Simulation summary

According to rVV10, monoclinic Sb4STe5 (No. 8) has a cell volume of 656.2 Å³ and a number of formula units Z of 2. According to DFT (PBEsol), tetragonal strontium gold indium germanide (SrAuIn2Ge) (No. 107) has a cell volume (Z = 2) of 240.2 Å³ and a volume per atom of 24.02 Å³. According to DFT (PBEsol), trigonal tin silicide (SnSi2) (No. 164) has a cell volume of 143.6 Å³ and a number of atoms in the cell of 6. According to DFT (r2SCAN), orthorhombic palladium platinum boride (PdPtB) (No. 19) has a cell volume of 154.9 Å³ and a number of formula units Z of 4. According to DFT (PBEsol), tetragonal strontium zirconium titanium oxide (Sr2ZrTiO6) (No. 123) has a cell volume of 129.0 Å³ and a number of formula units Z of 1.